formula & symmetry & method & remark & result \\
\hline
Ba$_2$Ag$_5$Ge$_3$ & P$\bar{4}$m2 & DFT-r2SCAN & - & Ba-site V$_{zz}$ -1.55 ×10²¹ V/m²; EFG asymmetry parameter η at the Ba site 0.79; Ba quadrupolar coupling magnitude 8.84 MHz; frequency of the uppermost Ba NQR line 4.86 MHz \\
La$_4$NbAs$_2$Te & P2/m & DFT-HSE06 & without LO-TO splitting & top zone-centre optical mode 179 cm⁻¹ \\
stannite Cu$_2$HgGeTe$_4$ & - & DFT-PBEsol & without LO-TO splitting & top zone-centre optical mode 222 cm⁻¹ \\
NaAgCl$_3$ & R$\bar{3}$c & DFT-r2SCAN & - & reflectivity (450 nm) 11 %; reflectivity (550 nm) 16 %; reflectivity (633 nm) 16 %; reflectivity (650 nm) 15 % \\